| Formula | Symmetry | Method | Result |
|---|---|---|---|
| NaAgSb2 | Pna21 | HSE06 | unit cell volume (Z = 4) 449.3 Å³ |
| rhombohedral thulium(III) carbodiimide | - | HSE06 | unit cell volume (hexagonal axes, 66 atoms) 1025 Å³ |
| Ac2CuSiH3 | R3m | r²SCAN | unit cell volume (hexagonal axes, 21 atoms) 380.9 Å³ |
| ordered Zn0.75Cd0.25Te | P-43m, #215 | GGA-PBEsol | unit cell volume (8 atoms) 233.9 Å³ |
| Ba2Y2CuPtO8 | Pnma, #62 | r2SCAN+U | unit cell volume 776.2 Å³; number of formula units Z 4; volume per atom 13.86 Å³ |
| zinc-blende indium monoarsenide | - | PBE+D3 | unit cell volume 233.9 Å³; number of atoms in the cell 8 |
| CaLaAuCu | Amm2, #38 | r2SCAN+rVV10 | unit cell volume 200.3 Å³; number of formula units Z 2; volume per atom 25.04 Å³ |
| cuprite red copper oxide | - | rigid-ion Morse (force field) | unit cell volume (6 atoms) 77.88 Å³ |
| Si3H12GaN | R3m, #160 | rVV10 | unit cell volume (hexagonal axes) 600.2 Å³; number of formula units Z 3 |
| Ge2SbGaTe5 | P3m1, #156 | LDA | unit cell volume 237.1 Å³; number of formula units Z 1; volume per atom 26.35 Å³ |
| Al2O2Se | I4/mmm | LDA | unit cell volume 120.1 Å³; number of formula units Z 2 |
| Ga3NAsSb | P3m1 | GGA-PBEsol | unit cell volume 245.5 Å³; number of atoms in the cell 12; volume per atom 20.46 Å³ |